First-principles data

r²SCAN with HSE06's shift gives a-Hf-Ta-Zr-La-O (cation ratio Hf:Ta:Zr:La = 45:26:16:13) (remark: a learned potential made the glass) a theoretical optical band gap Eg from the Tauc plot of 4.922 eV and a n(633 nm) of 2.120.
r²SCAN with HSE06's shift gives amorphous Si70Al30 oxynitride with 20% N (remark: a learned potential made the glass) a theoretical optical band gap Eg from the Tauc plot of 5.688 eV and a n(633 nm) of 1.596.